Q: What does DFT (LDA) give for As2SO [No. 2]?
A: The density of electronic states g(E) within roughly 0.4 eV on either side of the Fermi level is 0.185 states/eV per atom, the Hill shear modulus is 16.82 GPa, the E_VRH is 43.82 GPa, the largest normal-mode wavenumber at the simulation cell's Brillouin-zone center is 525.7 cm^-1 and the Poisson's ratio from the Hill-averaged bulk and shear moduli is 0.302.